Simulation summary

Task: estimate the HSE06 result for Mg2MnN3 (P-1) (-3% uniaxial strain along [001], other dimensions held) (remark: doubtful: the k-points may have missed a band edge, or a crossing of bands).
Answer: computed Eg (direct) 2.092 eV

Q: What does r2SCAN+D4 give for Ta2SbS10 (P21212)?
A: The density ρ is 3.66 g/cm³ and the E_compound − E_competing phases is 120 meV/atom.

Task: estimate the r²SCAN result for W2Ir5Pd (Amm2).
Answer: cell volume per atom 15 A^3/atom

Task: estimate the r²SCAN result for Rb2AcReN4 (Pmn21).
Answer: main component Vzz of the EFG tensor at Rb 8.30 ×10²¹ V/m², η of the EFG at Rb 0.94, unsigned quadrupole coupling constant (QCC) of Rb 26.8 MHz, maximum rubidium nuclear quadrupole resonance (NQR) frequency 15.3 MHz, main component Vzz of the EFG tensor at Ac 13.2 ×10²¹ V/m² and η of the EFG at Ac 0.45

Task: estimate the r2SCAN+U result for Co3Fe8O14(OH)2 (Cm) (remark: the magnetic order is undecided).
Answer: maximum local magnetic moment 3.99 μB, net magnetization 0.81 T and energy change from FM to the most stable non-FM ordering -76 meV per magnetic atom

Q: What does r²SCAN give for La6CoRh2Au (R3)?
A: The modulus of rigidity is 11.0 GPa, the modulus of elasticity is 29.6 GPa, the Poisson's ratio σ is 0.34, the density ρ is 7.24 g/cm³, the bulk modulus of elasticity is 31.3 GPa and the universal elastic anisotropy index is 1.3.

Task: estimate the r2SCAN+rVV10 result for Ga3P4 (Cm).
Answer: density ρ 3.93 g/cm³ and E_compound − E_competing phases 29 meV/atom

Task: estimate the r²SCAN result for SrMg2V2O8 (I41cd).
Answer: second-order elastic constant C11 161 GPa, second-order elastic constant C12 64.5 GPa, second-order elastic constant C13 55.3 GPa, second-order elastic constant C33 144 GPa, second-order elastic constant C44 57.7 GPa and second-order elastic constant C66 45.5 GPa

Task: estimate the PET-OMAD-S (machine-learned potential) result for CaCuPtSi2 (I-4m2) (+2.4% biaxial strain in the (001) plane, other dimensions held).
Answer: minimum optical phonon frequency ω_min at the Γ point (imaginary modes negative) 74.65 1/cm

Task: estimate the GGA-PBEsol result for ScAg2 (I4/mmm).
Answer: cell volume per atom 18 A^3/atom

Task: estimate the r2SCAN+rVV10 result for amorphous Si32.2B10.2O13.8N43.8 (remark: a learned potential made the glass).
Answer: site-averaged B Born charge 2.05 e, site-averaged N Born charge -2.30 e, site-averaged O Born charge -1.93 e and site-averaged Si Born charge 3.30 e

Task: estimate the r²SCAN result for an amorphous SiO2–HfO2 dielectric stack incorporating a layer of Li–Rb–O with cation fractions of 50% Li and 50% Rb (remark: a learned potential made the glass).
Answer: ΔVt -1.58 V, additional thickness 1.95 Å and E_form per cation w.r.t. crystalline oxide -1.30 eV

Task: estimate the r²SCAN result for VMo5B4 (P4/m).
Answer: unsigned quadrupole coupling constant (QCC) of B 0.223 MHz and maximum boron nuclear quadrupole resonance (NQR) frequency 0.128 MHz

Task: estimate the r2SCAN+rVV10 result for TiNb2Te2Se4 (Cm).
Answer: main component Vzz of the EFG tensor at Ti -4.69 ×10²¹ V/m², η of the EFG at Ti 0.28, unsigned quadrupole coupling constant (QCC) of Ti 28.0 MHz and maximum titanium nuclear quadrupole resonance (NQR) frequency 5.96 MHz

Task: estimate the HSE06 result for a pair made of indium incorporated on the gallium sublattice and interstitial fluorine in GaN (remark: In_Ga–F_i can rearrange into a lower defect; F_i can rearrange into a lower defect).
Answer: pairing energy for In_{Ga}^× + F_{i}′ ⇌ (In_{Ga}–F_{i})′ (isolated defects minus complex) 0.24 eV

Task: estimate the r²SCAN result for CaB9N (R-3m).
Answer: hole effective mass in the ab plane 0.41 m_0 and hole effective mass along [001] 0.34 m_0

Q: What does GAM give for HfMnCu4Ga2 (P4/mmm)?
A: The net spin moment is 0.5 Bohr magnetons per atom.

Task: estimate the r2SCAN+rVV10 result for Fr2SnS4 (C2/m).
Answer: energy above hull (E_hull) 16 meV/atom, density ρ 4.70 g/cm³ and spin-orbit-corrected formation energy per atom -0.947 eV per atom

Q: What does PET-OMat-S (machine-learned potential) give for W3NbC2Si2 (P3m1)?
A: The compression modulus is 225 GPa.

Q: What does r2SCAN with HSE06 band edges give for N on Te's site in CuAlTeS (Cc) (in the growth that favours it most)?
A: The E_form (EF at midgap) is 2.02 eV.

Q: What does LDA give for Sc6Co3RuNi2 (I4mm)?
A: The net spin moment is 0.0 Bohr magnetons per atom.

Q: What does HSE06 give for a germanium vacancy defect in TiGeO4 (P21/c)?
A: The (−1/−4) CTL above the VBM is 1.06 eV and the (−1/−4) CTL below the CBM is 2.16 eV.

Task: estimate the r²SCAN result for Y2Pd5Au (Pbam).
Answer: ratio of absorption cross-section to particle volume for a small sphere suspended in water at wavelengths of 400 to 700 nm 9.2 μm²/μm³ and ratio of absorption cross-section to particle volume for a small sphere suspended in water at wavelengths of 700 to 1350 nm 2.6 μm²/μm³

Q: What does r²SCAN give for In5As4Sb (I-4m2) (+0.8% uniaxial strain along [001])?
A: The computed bandgap is 0.0 eV.